Ti3V2Hf3 (space group Immm) (at 8 GPa) was studied in WC, where its electronic DOS in a window of about ±0.2 eV centered on the Fermi energy equals 1.715 states/eV per atom. Ti₂IrN (space group R3̄m) was studied in DFT-LDA, where its electronic DOS in a window of about ±0.2 eV centered on the Fermi energy equals 0.723 states/eV per atom and its ⟨vF⟩ equals 3.653 10⁵ m/s. Within GGA-PBEsol, NbPt (space group Pm-3m) is found to have an electronic DOS in a window of about ±0.2 eV centered on the Fermi energy of 1.476 states/eV per atom and a ⟨vF⟩ of 4.578 10⁵ m/s. Within vdW-DF2, Sr₂Ag₃In (space group Cm) (under 3 GPa pressure) is found to have an electronic DOS in a window of about ±0.2 eV centered on the Fermi energy of 0.612 states/eV per atom. Within mBEEF, Ca₂AlF₈(100) (space group C2/m) (4.4-Å-thick slab) (remark: doubtful: the average over energy may be far from the value at the Fermi level itself, and can even change the other way) is found to have an electronic DOS in a window of about ±0.2 eV centered on the Fermi energy of 0.557 states/eV per atom. Hf₄MgN₂O (space group P6̄m2) was studied in GGA-PBEsol, where its electronic DOS in a window of about ±0.2 eV centered on the Fermi energy equals 0.305 states/eV per atom. Within MGGAC, Sc₆RuP₂(101̄0) (space group P6̄2m) (12.4-Å-thick slab) is found to have an electronic DOS in a window of about ±0.2 eV centered on the Fermi energy of 0.913 states/eV per atom. Within optB86b-vdW, NiAl₇ (space group I4/mmm) (remark: doubtful) is found to have an electronic DOS in a window of about ±0.2 eV centered on the Fermi energy of 0.327 states/eV per atom. Within TM, HfFe₄Pd (space group F4̄3m) ([110], [001] shear strain component = +4.5%) is found to have an electronic DOS in a window of about ±0.2 eV centered on the Fermi energy of 0.847 states/eV per atom, a spin polarisation near the Fermi level of -31.43 % and a largest single-site spin moment (m_max) of 2.254 μ_B. CoPtPd₂Si₄ (space group Pm) was studied in GGA-PBEsol, where its electronic DOS in a window of about ±0.2 eV centered on the Fermi energy equals 0.277 states/eV per atom. Within rVV10, Cu2MoBr6 (space group R-3) (+2.4% biaxial strain in the (0001) plane, other dimensions held) is found to have an electronic DOS in a window of about ±0.2 eV centered on the Fermi energy of 0.569 states/eV per atom, a spin polarisation near the Fermi level of 97.61 %, a largest single-site spin moment (m_max) of 1.811 μ_B, an energy difference ΔE with respect to the unstrained lattice of 5.888 meV per atom and an average in-plane stress (tensile positive) of 1.338 GPa. Within GFN1-xTB (tight binding), TiPt₂S₂Se₄ (space group P3̄m1) (+1% isotropic strain within the (0001) plane) (remark: doubtful: it relaxed to a cell whose proportions differ from the given one's by over 8%) is found to have an electronic DOS in a window of about ±0.2 eV centered on the Fermi energy of 1.190 states/eV per atom, an energy difference ΔE with respect to the unstrained lattice of 0.907 meV per atom and an average in-plane stress (tensile positive) of 0.925 GPa.